Calculated properties

At the r²SCAN+rVV10 level, C12H8Cl5NO (space group P-1) shows a mean Bader charge (C) of 0.20 e, a mean Bader charge (H) of 0.14 e, a mean Bader charge (O) of -1.24 e, a mean Bader charge (N) of -1.34 e and a mean Bader charge (Cl) of -0.20 e.
At the r²SCAN with HSE06 band edges level, a La-site vacancy in PtZnLa<sub>2</sub>O<sub>6</sub> (space group P2<sub>1</sub>/c, monoclinic) (remark: further charges may be stable) shows a unpaired electrons (charge -2) of 1 and a unpaired electrons (charge -3) of 0.00.
At the r²SCAN+U level, BaYb2CuO5 (space group Pnma) shows a largest spin moment within a sphere of 0.92 μB.
At the r²SCAN level, ZnAgSrF<sub>6</sub> (space group C2/c, monoclinic) shows an elastic constant (C44) of 32.3 GPa, an elastic constant (C55) of 31.4 GPa, an elastic constant (C66) of 13.3 GPa, an elastic constant (C15) of 7.8 GPa, an elastic constant (C25) of -9.4 GPa and an elastic constant (C35) of 2.6 GPa.
According to r²SCAN, Y2RhIr3Si4 (space group P-4m2) has a unscreened plasma energy of free electrons of 4.10 eV, a least unscreened plasma energy over polarisations of 3.72 eV, a sunlight absorbed by an opaque piece of 46 %, a daylight through a 10 nm film of 31 % and a mean interband ε2 from 800 to 2500 nm of 25.
According to r²SCAN, Nb<sub>3</sub>Ti<sub>4</sub> (space group I4/mmm, tetragonal) has a mean Bader charge (Ti) of 0.55 e and a mean Bader charge (Nb) of -0.73 e.
At the PBEsol level, ThSi2-type YSi<sub>2</sub> (space group I4<sub>1</sub>/amd, tetragonal) shows a formation energy of -0.6 eV per atom.
At the r²SCAN with HSE06 band edges level, a Ba-site vacancy in MgBa<sub>4</sub>Si<sub>2</sub>N<sub>6</sub> (space group Fddd, orthorhombic) (16g (0.12, 0.12, 0.47)) (remark: further charges may be stable) shows a unpaired electrons (charge -1) of 1 and a unpaired electrons (charge -2) of 0.00.
At the r²SCAN+rVV10 level, C2H12F6N2O6P2U2 (space group P-1) shows an electrons per atom (filled shells, O 2p) of 4.9, a band centre from the valence band top (filled shells, O 2p) of -4.85 eV, an electrons per atom (filled shells, F 2p) of 5.5 and a band centre from the valence band top (filled shells, F 2p) of -5.26 eV.
At the r²SCAN and r²SCAN+rVV10 level, Sn<sub>2</sub>Mg<sub>2</sub>As<sub>3</sub>P (space group C2, monoclinic) (remark: signs depend on the cell's orientation) shows a Pockels coefficient (r61) of -2.68 pm/V, a Pockels coefficient (r43) of 2.62 pm/V, a Pockels coefficient (r12) of -2.55 pm/V, a Pockels coefficient (r32) of 2.50 pm/V, a Pockels coefficient (r41) of 2.46 pm/V and a Pockels coefficient (r63) of 2.27 pm/V.
According to r²SCAN, RhCu5Au2 (space group I4/mmm) has a bulk modulus of 171 GPa.
At the r²SCAN level, LaTeO<sub>4</sub>F (space group C2/m, monoclinic) shows a mean electron effective mass of 1.00 electron masses.
At the r²SCANh level, MnCaCs<sub>2</sub>Br<sub>6</sub> (space group P-3m1, trigonal) shows a calculated band gap of 4.3 eV.
According to r²SCAN, AlPO<sub>4</sub> (space group P2<sub>1</sub>, monoclinic) has a gap slope with pressure of 129 meV/GPa, a calculated gap slope with log volume of -2.01 eV, a calculated least direct gap slope with log volume of -1.69 eV and a hydrostatic bulk modulus of 15.7 GPa. Experiment gives AlPO4 (berlinite, P3121) a bulk modulus of 29.3 GPa (298 K, adiabatic, constant electric field).
According to r²SCAN+SOC, AgCdCa<sub>2</sub> (space group P4/mmm, tetragonal) (remark: doubtful: it includes the strain energy of another functional's geometry) has an energy of mixing from CaAg and CaCd in the Pm-3m structure of 18.66 meV/atom.
According to r²SCAN, Ca<sub>2</sub>N<sub>2</sub>Cl (space group C2/c, monoclinic) has a formation energy of -1.4 eV per atom.
At the r²SCAN level, CaAg2Si2 (space group P4/nmm) shows a density of 5.37 g/cm³.
According to PET-OMAD-S (machine-learned potential), Au<sub>3</sub>PdPt<sub>2</sub> (space group P-3m1, trigonal) has a formation energy of 0.0 eV per atom.
According to r²SCAN+rVV10, Y<sub>4</sub>CTe<sub>3</sub> (space group Cmmm, orthorhombic) has an elastic constant (C11) of 124 GPa, an elastic constant (C12) of 49.7 GPa, an elastic constant (C13) of 61.5 GPa, an elastic constant (C22) of 127 GPa, an elastic constant (C23) of 25.9 GPa and an elastic constant (C33) of 141 GPa.
At the r²SCAN+rVV10 with HSE06 band edges level, Mg on Cu's site in AgCu2NbSe4 (space group P-42m) (remark: further charges may be stable) shows a zero phonon line (hole capture at charge 0) of 1.38 eV, a relaxation energy (hole capture at charge 0) of 0.05 eV, an emission peak if radiative (hole capture at charge 0) of 1.34 eV and an emission width at 300 K (hole capture at charge 0) of 0.12 eV.
According to r²SCAN, Ag2CuP2O7 (space group C2/c) has an electron density of states mass of 14 m_e, an effective density of conduction states at 300 K of 1.3e+21 per cm³, a distance to the next conduction band of its spin of 1.01 eV, a hole mass of 2.5 m_e, a hole density of states mass of 3.9 m_e and an effective density of valence states at 300 K of 1.9e+20 per cm³.
According to HSE06, a neutral In-site vacancy (site 1 of 4) in Ga<sub>3</sub>In<sub>4</sub>PAs<sub>6</sub> (space group P1, triclinic) (28-atom supercell) has a calculated widest gap near the Fermi level of 0.472 eV and a calculated gap between filled and empty levels of 0.000 eV.
According to r²SCAN, ZnNi<sub>14</sub>Nb (space group P4/mmm, tetragonal) has a net magnetic moment of 0.4 μB per atom.
According to HSE06, NbInBi<sub>2</sub>O<sub>7</sub> (space group Pmma, orthorhombic) (NM calculation) has a calculated least direct gap of 3.18 eV and a density of 8.15 g/cm³. When NbInBi2O7 (Fd-3m) is measured, the optical gap is 2.7 eV (powder, diffuse reflectance).
According to r²SCAN+rVV10 with dielectric-dependent hybrid r²SCAN band edges, I-42d CuGaTe2(110) on F-43m InP(110) has a valence offset (film less substrate) of 0.79 eV.
According to HSE06, InAg<sub>3</sub>Au<sub>2</sub> (space group P-6m2, hexagonal) has a calculated band gap of 0.0 eV.
According to HSE06 with spin–orbit coupling, holes in Pt3Sb (space group I4/mmm) has a highest power factor over relaxation time (600 K) of 0.066 ×10¹⁰ W/(m K² s) and a highest power factor over relaxation time (900 K) of 0.54 ×10¹⁰ W/(m K² s).
At the r²SCAN level, Ag<sub>2</sub>PtPd (space group R3m, rhombohedral) shows an interband ε2 (3 eV) of 11 and an interband ε2 (5 eV) of 5.0.
According to r²SCAN+rVV10, Pd2SnRuTe6 (space group P2/m) has a volume of 25 Å³ per atom.
According to r²SCAN+D3(BJ), Pt<sub>2</sub>ZrSe<sub>3</sub>Te<sub>3</sub> (space group Cm, monoclinic) has a density of states within about 0.4 eV of the Fermi level of 0.251 states/eV per atom.
According to HSE06 with spin–orbit coupling, n-type conduction in MgBa<sub>2</sub>S<sub>3</sub> (space group Pnma, orthorhombic) has a Seebeck coefficient at 300 K (doping 1e+18 per cm³) of -401 μV/K, a Seebeck coefficient at 300 K (doping 1e+19 per cm³) of -210 μV/K and a Seebeck coefficient at 300 K (doping 1e+20 per cm³) of -65 μV/K.
At the r²SCAN level, RbCsSiO<sub>3</sub> (space group C2/m, monoclinic) shows a mean Bader charge (Cs) of 0.86 e, a mean Bader charge (Rb) of 0.86 e, a mean Bader charge (Si) of 3.26 e and a mean Bader charge (O) of -1.66 e.